Simulation summary

At the HSEsol level, MgLaPt2P2 [P-3m1] shows a cell volume (6 atoms) of 109.4 Å³.
At the vdW-DF-cx level, BaGeP2Se8 [C2/m] shows a unit-cell volume of 602.2 Å³, a number of formula units Z of 2 and a volume per atom of 25.09 Å³.
According to r²SCAN, C48Mg31Ru [Cm] has a volume of the unit cell of 1725 Å³ and a number of formula units Z of 2.
According to PBEsol, Cd2Hg2SSeTe2 [Amm2] has a unit-cell volume of 486.5 Å³ and a number of formula units Z of 2.
According to r²SCAN, GeNaSe4Y [P21] has a cell volume V of 389.8 Å³ and a number of atoms in the cell of 14.
According to r²SCAN, BaCu2F8 [P-1] has a volume of the unit cell (11 atoms) of 153.9 Å³.
At the SevenNet-0 (machine-learned potential) level, Ni3Sn [P63/mmc] shows a cell volume V of 103.2 Å³ and a number of atoms in the cell of 8.
At the LDA level, SnIn4Te7 [P-3m1] shows a unit cell volume (12 atoms) of 355.5 Å³.
According to r²SCAN, ZnZr2 [I4/mmm] has a unit cell volume of 122.4 Å³, a number of atoms in the cell of 6 and a volume per atom of 20.40 Å³.
According to r²SCAN, HfNbO6Sr2 [C2/m] has a cell volume V (Z = 2) of 268.2 Å³ and a volume per atom of 13.41 Å³.
At the r²SCAN level, geikielite (MgO3Ti) shows a cell volume (hexagonal axes, 30 atoms) of 307.0 Å³.
According to r²SCAN, Sc4P3 [R-3m] has a unit cell volume (hexagonal axes, Z = 3) of 426.5 Å³.
At the SevenNet-0 (machine-learned potential) level, GaInLa2N8Sc4 [Cmmm] shows a unit cell volume of 423.9 Å³ and a number of formula units Z of 2.
According to rev-vdW-DF2, BrCoTe [P3m1] has a volume of the unit cell (Z = 1) of 69.39 Å³.
At the PBE+D3(BJ) level, Br2KO8Rb [R3m] shows a volume of the conventional unit cell (hexagonal axes) of 744.1 Å³, a number of formula units Z of 3 and a volume per atom of 20.67 Å³.
According to PBEsol, AuBi3Ni [P21/m] has a cell volume V (Z = 2) of 240.3 Å³.
At the PET-OMAD-S (machine-learned potential) level, BaMgSi [P4/nmm] shows a unit-cell volume of 164.0 Å³ and a number of formula units Z of 2.
At the HSE06 level, Co3Ge [Pm-3m] shows a unit cell volume of 49.02 Å³ and a number of formula units Z of 1.
According to r²SCAN, NbSbTi [P4/nmm] has a unit-cell volume of 111.9 Å³ and a number of formula units Z of 2.
According to r²SCAN, Hf2ZrTaW4Si4 [Amm2] has a cell volume of 381.3 Å³ and a number of atoms in the cell of 24.
At the PBEsol level, Ga3In [I4/mmm] shows a conventional cell volume of 158.3 Å³ and a number of formula units Z of 2.
At the PBEsol level, Sc4Zr [I4/m] shows a unit cell volume of 230.6 Å³ and a number of formula units Z of 2.
At the r²SCAN level, Ba2CuP2 [Cmc21] shows a conventional cell volume (Z = 4) of 589.7 Å³.
At the PET-MAD-S 1.6 (machine-learned potential) level, Si5GeP8 [Cc] shows a volume of the conventional unit cell of 1171 Å³, a number of formula units Z of 4 and a volume per atom of 20.90 Å³.
At the PBEsol level, CSi3 [P-4m2] shows a volume of the unit cell of 58.20 Å³ and a number of formula units Z of 1.
At the r²SCAN level, As3Ba2La5S4 [R-3m] shows a unit cell volume (hexagonal axes, Z = 3) of 1231 Å³.
At the BEEF-vdW level, AlMo3V6Zn2 [Immm] shows a unit cell volume (24 atoms) of 343.0 Å³.
According to MACE-MPA-0 (machine-learned potential), AsGa3P2 [P3m1] has a unit cell volume of 130.6 Å³, a number of formula units Z of 1 and a volume per atom of 21.76 Å³.
According to r²SCAN, Ga2Mn2O7 [Fd-3m] has a unit cell volume (Z = 8) of 829.0 Å³.
According to PBEsol, La2Mn4RhB4 [Fmmm] has a cell volume V (44 atoms) of 568.8 Å³.
According to r²SCAN, MnCu4Sn [F-43m] has a conventional cell volume of 331.9 Å³ and a number of formula units Z of 4.
At the r²SCAN+rVV10 level, TaCo5 [Cmmm] shows a unit cell volume of 138.5 Å³ and a number of formula units Z of 2.